Ga₃CoSc₃Ge₂ [P-62m], -0.75% uniaxial strain along [1-100] by HSE => cell volume per atom 16.6 Å³ per atom
BaZn₃V₂O₁₀H₂ [R-3m], F_O defect, site 18h at 0.16 0.84 0.56, in the growth that favours it most by r2SCAN with HSE06 band edges (remark: further charges may be stable; By its imaginary polar vibration the perfect crystal would distort at 0 K, and these numbers are for the undistorted form) => defect formation energy at the valence band maximum (q = +1) -1.98 eV, defect formation energy at the valence band maximum (q = 0) 1.36 eV